DFT results

When CuGa2AsSe2 (I-4m2) is calculated with r2SCAN meta-GGA, the heat capacity at 50 K and constant volume is 46.8 J/(mol K), the heat capacity at 100 K and constant volume is 95.4 J/(mol K), the heat capacity at 200 K and constant volume is 131.4 J/(mol K), the heat capacity at 298 K and constant volume is 141.0 J/(mol K), the heat capacity at 600 K and constant volume is 147.6 J/(mol K) and the heat capacity at 1000 K and constant volume is 148.8 J/(mol K).
We ran r2SCAN+rVV10 on CaMn2Sb2 (P-3m1) and found that its heat capacity at 50 K and constant volume is 45.5 J/(mol K), its heat capacity at 100 K and constant volume is 89.5 J/(mol K), its heat capacity at 200 K and constant volume is 114.0 J/(mol K), its heat capacity at 298 K and constant volume is 119.5 J/(mol K), its heat capacity at 600 K and constant volume is 123.5 J/(mol K) and its heat capacity at 1000 K and constant volume is 124.0 J/(mol K).
We ran r2SCAN meta-GGA on CaMg2AsP (P3m1) and found that its heat capacity at 50 K and constant volume is 21.5 J/(mol K), its heat capacity at 100 K and constant volume is 63.5 J/(mol K), its heat capacity at 200 K and constant volume is 102.0 J/(mol K), its heat capacity at 298 K and constant volume is 113.5 J/(mol K), its heat capacity at 600 K and constant volume is 121.5 J/(mol K) and its heat capacity at 1000 K and constant volume is 123.5 J/(mol K).
When rocksalt gallium nitride (GaN) is calculated with r2SCAN meta-GGA, the heat capacity at 50 K and constant volume is 4.2 J/(mol K), the heat capacity at 100 K and constant volume is 16.0 J/(mol K), the heat capacity at 200 K and constant volume is 31.8 J/(mol K), the heat capacity at 298 K and constant volume is 39.4 J/(mol K), the heat capacity at 600 K and constant volume is 46.8 J/(mol K) and the heat capacity at 1000 K and constant volume is 48.8 J/(mol K). Measurements on GaN (wurtzite, P63mc) find a heat capacity of 36.8 J/(mol K) (300 K).